Within DFT-r2SCAN, the a-Be0.9Ge0.1O1.1/4H-SiC interface (remark: a learned potential made the glass) is found to have a ρ (insulator) of 2.699 g/cc and an insulator ε_∞ of 2.650.